Computed values

Formula & Space group & Functional & Result \\
\hline
Sr2AgPd3Al4 & P-4m2, No. 115 & PET-OMat-S (machine-learned potential) & cell volume V 209.1 Å³; number of atoms in the cell 10; volume per atom 20.91 Å³ \\
Pt3Cu & Cmmm & rSCAN & unit cell volume 116.0 Å³; number of formula units Z 2 \\
RhPd6Ag7Zn6 & Cm, No. 8 & DFT-r2SCAN & unit cell volume 604.8 Å³; number of formula units Z 2; volume per atom 15.12 Å³ \\
Fe2CoGa & F-43m & DFT-r2SCAN & volume of the unit cell (16 atoms) 188.0 Å³ \\
Ni3SnN & Pm-3m, No. 221 & DFT-r2SCAN & cell volume 57.80 Å³; number of formula units Z 1 \\
Cs2AgTaS4 & Fddd, No. 70 & DFT-r2SCAN & unit cell volume 2131 Å³; number of atoms in the cell 64 \\
GaAlNP & R3m, No. 160 & PET-OMAD-S (machine-learned potential) & unit cell volume (hexagonal axes, Z = 6) 365.2 Å³; volume per atom 15.22 Å³ \\
PbMgSSe & Pmm2, No. 25 & PET-MAD-S 1.6 (machine-learned potential) & unit-cell volume (Z = 1) 121.8 Å³ \\